{"formula": "SrMgPdAg", "sg": "R3m", "xc": "DFT (r2SCAN)", "occupation n_4d per Pd atom": 9.7, "centre of gravity of the occupied Pd 4d states with respect to the Fermi energy [eV]": -2.70, "occupation n_4d per Ag atom": 9.9, "centre of gravity of the occupied Ag 4d states with respect to the Fermi energy [eV]": -5.20}
{"formula": "ScGeNO₂", "sg": "Imma", "xc": "DFT-PBEsol", "remark": "doubtful", "mean clamped-ion dielectric constant": 6.938, "directionally averaged long-wavelength refractive index": 2.634}
{"formula": "Fr₄TlCl₅", "sg": "I4", "xc": "r2SCAN + SOC", "VB spin splitting [meV]": 1, "spin splitting Δ_CB [meV]": 10}
{"formula": "V₂WSi₂", "sg": "P4/mbm", "case": "(100) face, 9.7 Å film", "xc": "DFT (r2SCAN)", "D(E) averaged from about 0.2 eV below to about 0.2 eV above E_F [states/eV per atom]": 0.685}
{"formula": "NiCuAuZn", "sg": "F-43m", "xc": "DFT (r2SCAN)", "nickel 3d density of states at the Fermi energy per eV per nickel atom": 0.71, "copper 3d density of states at the Fermi energy per eV per copper atom": 0.098, "gold 5d density of states at the Fermi energy per eV per gold atom": 0.097, "zinc 3d density of states at the Fermi energy per eV per zinc atom": 0.008}
{"formula": "BaSiF₆", "sg": "R3̄m", "xc": "hybrid DFT (HSE06)", "calculated minimum vertical gap between the valence and conduction bands [eV]": 10.17, "calculated E_g (with SOC) [eV]": 10.17}
{"formula": "Y₂InSbO₇", "sg": "Imma", "xc": "DFT (r2SCAN)", "electron Fröhlich coupling constant": 1.91, "electron polaron binding energy [meV]": 117, "electron-polaron mass m_pol [m_e]": 0.55, "Fröhlich coupling constant α for holes": 3.63, "hole polaron stabilization energy [meV]": 229, "polaron effective mass m_p* (holes) [m_e]": 3.6}
{"formula": "ScPtPdIn", "sg": "F4̄3m", "xc": "r2SCAN+SOC", "D(E) averaged from about 0.2 eV below to about 0.2 eV above E_F [states/eV per atom]": 0.455, "average band velocity magnitude at E_F [10⁵ m/s]": 6.746}
{"formula": "Cs2PtH4", "sg": "P42/mnm", "case": "electrons", "xc": "HSE06 + SOC", "Seebeck coefficient at room temperature and a carrier concentration of 1e+18 cm⁻³ [uV/K]": -710, "Seebeck coefficient at room temperature and a carrier concentration of 1e+19 cm⁻³ [uV/K]": -512, "Seebeck coefficient at room temperature and a carrier concentration of 1e+20 cm⁻³ [uV/K]": -314, "Seebeck coefficient at room temperature and a carrier concentration of 1e+21 cm⁻³ [uV/K]": -121}
{"formula": "CeCrS₃", "sg": "Pnma", "case": "(010) face, 7.4 Å film", "xc": "MS0", "largest local magnetic moment (spin contribution) [μ_B]": 2.879}
{"formula": "BiRh2Te2", "sg": "P63/mmc", "xc": "r2SCAN+rVV10", "average volume per atom [A^3/atom]": 22.9}
{"formula": "TlHfS₂F", "sg": "P2₁/m", "case": "(010) face, 7.3 Å film", "xc": "HSE12", "E_vac − E_CBM [eV]": 3.08}
{"formula": "Cs₄Ca₂Cl₄IBr₃", "sg": "Amm2", "xc": "hybrid DFT (HSE06)", "CBM effective mass [m_e]": 0.38}
{"formula": "Mg₁₃Ag₂", "sg": "P1̄", "xc": "DFT (r2SCAN)", "average volume per atom [A^3/atom]": 21.2}
{"formula": "Cu₂GaAlSe₂S₂", "sg": "C2", "xc": "DFT (r2SCAN)", "average vibrational frequency of the copper atoms [cm⁻¹]": 116, "average vibrational frequency of the gallium atoms [cm⁻¹]": 177, "average vibrational frequency of the aluminum atoms [cm⁻¹]": 317, "average vibrational frequency of the selenium atoms [cm⁻¹]": 167, "average vibrational frequency of the sulfur atoms [cm⁻¹]": 276}
{"formula": "Mg₁₆Ni₂₁O₄₀", "sg": "C2/m", "xc": "r2SCAN+U", "total magnetic moment per atom [Bohr magnetons per atom]": 0.10}